DFT results

| Formula | Space group | Method | Result |
|---|---|---|---|
| SnGe2Si5 | Cm | DFT (PBEsol) | volume of the conventional unit cell 357.1 Å³; number of atoms in the cell 16 |
| FeRh8 | P-3m1 | r2SCAN meta-GGA | cell volume (9 atoms) 122.4 Å³ |
| AgAlSrZn2 | Imm2 | r2SCAN meta-GGA | volume of the conventional unit cell (10 atoms) 211.1 Å³ |
| AsBr2Hf2N4Zr2 | R-3m | r2SCAN+D4 | cell volume V (hexagonal axes) 565.3 Å³; number of formula units Z 3; volume per atom 17.13 Å³ |
| Na2ZnTiO4 | C2221 | r2SCAN meta-GGA | unit-cell volume 449.0 Å³; number of atoms in the cell 32; volume per atom 14.03 Å³ |
| TiSiO4 | P2/c | DFT (PBEsol) | volume of the unit cell 107.0 Å³; number of atoms in the cell 12; volume per atom 8.920 Å³ |
| Bi3O4ScSe2 | Amm2 | MACE-MPA-0 (machine-learned potential) | unit-cell volume 368.3 Å³; number of formula units Z 2 |
| Ag2Se | P-3m1 | r2SCAN meta-GGA | conventional cell volume 61.73 Å³; number of formula units Z 1; volume per atom 20.58 Å³ |